DFT results

## C20H40CuN6O6 (P-1)
r²SCAN+rVV10 results
effective density of states for holes at T = 300 K: 8.1e+20 cm⁻³
valence-band separation E$_{v1}$ − E$_{v2}$ within the VBM spin channel: 0.74 eV
magnitude of the VBM offset between spin channels: 0.43 eV

## Na3Cr4F12 (R-3)
r²SCAN+U results
effective density of states for holes at T = 300 K: 3e+20 cm⁻³
valence-band separation E$_{v1}$ − E$_{v2}$ within the VBM spin channel: 0.01 eV

## CeAg2Br8 (C2/m)
r²SCAN+rVV10 results
effective density of states for holes at T = 300 K: 2.7e+20 cm⁻³
VB1–VB2 splitting: 0.00 eV

## bismuth manganese iron oxide (Bi$_5$MnFe$_4$O$_{15}$) (#1)
r²SCAN+U results
effective density of states for holes at T = 300 K: 4.4e+20 cm⁻³
valence-band separation E$_{v1}$ − E$_{v2}$ within the VBM spin channel: 0.44 eV
magnitude of the VBM offset between spin channels: 0.01 eV

## LiCrSnF6 (P312)
r²SCAN+U results
effective density of states for holes at T = 300 K: 8.4e+19 cm⁻³
valence-band separation E$_{v1}$ − E$_{v2}$ within the VBM spin channel: 0.75 eV
magnitude of the VBM offset between spin channels: 0.37 eV

## chromium vanadium selenide (CrVSe$_4$) (#187)
r²SCAN+rVV10 results
effective density of states for holes at T = 300 K: 2.8e+19 cm⁻³
valence-band separation E$_{v1}$ − E$_{v2}$ within the VBM spin channel: 0.22 eV
magnitude of the VBM offset between spin channels: 0.20 eV

## francium copper manganese sulfide (Fr$_2$CuMnS$_4$) (#70)
r²SCAN+rVV10 results
effective density of states for holes at T = 300 K: 1.2e+20 cm⁻³
valence-band separation E$_{v1}$ − E$_{v2}$ within the VBM spin channel: 0.00 eV
magnitude of the VBM offset between spin channels: 0.18 eV

## Ca$_3$Fe$_7$Si$_6$O$_{24}$ (#1)
r²SCAN+U results
effective density of states for holes at T = 300 K: 8e+20 cm⁻³
valence-band separation E$_{v1}$ − E$_{v2}$ within the VBM spin channel: 0.00 eV
magnitude of the VBM offset between spin channels: 0.09 eV